Calculated properties

r²SCAN predicts that YScMg₃ (No. 2) has a unit cell volume of 249.8 Å³, a number of formula units Z of 2 and a volume per atom of 24.98 Å³.
GGA-PBEsol gives TiNbNi₂Cu₂ (No. 164) a unit cell volume of 76.12 Å³, a number of formula units Z of 1 and a volume per atom of 12.69 Å³.
GGA-PBE gives face-centered cubic Ag a unit cell volume (4 atoms) of 71.18 Å³ and a volume per atom of 17.79 Å³.
GGA-PBEsol predicts that Ta₅VSi₂ (No. 115) has a unit cell volume of 126.0 Å³ and a number of formula units Z of 1.
GFN1-xTB (tight binding) gives Ga3AlAs3Sb (Cm) a unit cell volume of 393.0 Å³, a number of formula units Z of 2 and a volume per atom of 24.57 Å³.
r²SCAN predicts that Eu2TiO5 (Pnma) has a unit cell volume (Z = 4) of 450.6 Å³.
DFT-LDA gives Cs₂PbClBr₅ (No. 107) a unit cell volume (18 atoms) of 575.8 Å³.
vdW-DF2 gives La6IrTe2 (P-62m) a unit cell volume (Z = 1) of 309.4 Å³ and a volume per atom of 34.37 Å³.
HSE12s predicts that Zr₂Cd₃ (No. 129) has a unit cell volume (10 atoms) of 217.6 Å³ and a volume per atom of 21.76 Å³.
GGA-PBE predicts that Dy₃InN (No. 221) has a unit cell volume of 111.7 Å³ and a number of atoms in the cell of 5.
AM05 predicts that CaCu5-type YCu₅ has a unit cell volume (6 atoms) of 86.01 Å³.
GGA-PBEsol predicts that B₄As₃N (No. 215) has a unit cell volume of 91.35 Å³ and a number of formula units Z of 1.
PET-MAD-S 1.6+D3(BJ) (machine-learned potential) gives ordered BiSbS₀.₅Se₂.₅ (No. 12) a unit cell volume of 548.0 Å³, a number of atoms in the cell of 20 and a volume per atom of 27.40 Å³.
PW91 predicts that TiWAl₆ (No. 65) has a unit cell volume of 246.9 Å³ and a number of formula units Z of 2.
r²SCAN predicts that Li5BaCu4 (P6mm) has a unit cell volume (10 atoms) of 205.1 Å³.
DFT-LDA gives Ta₂O₅ (No. 139) a unit cell volume (Z = 2) of 258.3 Å³.